DFT (PBEsol) run on trigonal BaIrSbO₆(112̄0) surface (P312), 8.0-Å-thick slab finished: max. atomic spin moment ms = 0.411 μB
mTASK run on K2FeGeTe4 (I-42m), +1% uniaxial strain along [001], other dimensions held (remark: doubtful: the run may have ended in a false, metastable or unconverged electronic or spin state) finished: max. atomic spin moment ms = 3.687 μB
HSE06 hybrid DFT run on trigonal NaCrSe₂ (sodium chromium selenide) (P3̄m1), pressure: 1.5 GPa finished: max. atomic spin moment ms = 3.142 μB; vs experiment: NaCrSe2 (R-3m) at ambient pressure: ordered moment 2.36 μB (for Cr, powder neutron diffraction)
r2SCAN+D3(BJ) run on C16H24Br4CuN2 (C2) finished: max. atomic spin moment ms = 0.493 μB